Formula & Symmetry & Functional & Result \\
\hline
tantalum copper silicide (Ta$_4$CuSi) & I422, tetragonal & r2SCAN & C$_{11}$ 376 GPa; C$_{12}$ 159 GPa; C$_{13}$ 137 GPa; C$_{33}$ 401 GPa; C$_{44}$ 165 GPa; C$_{66}$ 145 GPa \\
WPt$_4$ intermetallic & I4/m, tetragonal & r2SCAN & C$_{11}$ 424 GPa; C$_{12}$ 218 GPa; C$_{13}$ 242 GPa; C$_{33}$ 422 GPa; C$_{44}$ 151 GPa; C$_{66}$ 110 GPa \\
palladium zinc arsenide (Pd$_6$ZnAs) & P4/mmm, tetragonal & r2SCAN & C$_{11}$ 199 GPa; C$_{12}$ 163 GPa; C$_{13}$ 153 GPa; C$_{33}$ 203 GPa; C$_{44}$ 61.0 GPa; C$_{66}$ 66.0 GPa \\
V$_3$O$_2$Te$_4$ & C2/m, monoclinic & r2SCAN+rVV10 & C$_{11}$ 24.2 GPa; C$_{12}$ 13.2 GPa; C$_{13}$ 11.2 GPa; C$_{22}$ 141 GPa; C$_{23}$ 36.7 GPa; C$_{33}$ 70.9 GPa \\
Ba$_8$Ge$_2$P & C2/m, monoclinic & r2SCAN & C$_{46}$ -0.2 GPa \\
Y$_5$Ge$_2$O$_{12}$ & C2/m, monoclinic & r2SCAN & C$_{44}$ 62.3 GPa; C$_{55}$ 77.9 GPa; C$_{66}$ 71.4 GPa; C$_{15}$ 5.0 GPa; C$_{25}$ 9.4 GPa; C$_{35}$ 4.3 GPa \\
actinium cobalt iridium oxide (AcCoIrO$_6$) & P312, trigonal & r2SCAN+U & C$_{11}$ 239 GPa; C$_{12}$ 127 GPa; C$_{13}$ 104 GPa; C$_{33}$ 192 GPa; C$_{44}$ 55.5 GPa; C$_{15}$ 25.0 GPa \\
nickel iron vanadium oxide (NiFeV$_4$O$_{12}$) & C2, monoclinic & r2SCAN+U and HSE06 & C$_{46}$ 6.1 GPa \\